Computed values

* Mg$_{2}$Au in Pnma, No. 62, (100) surface, Mg termination above Mg: DFT (r2SCAN) work function 3.42 eV
* Sr$_{2}$AgNpS$_{5}$ in Cmc2$_{1}$, No. 36: DFT (r2SCAN) volume 24.4 Å³ per atom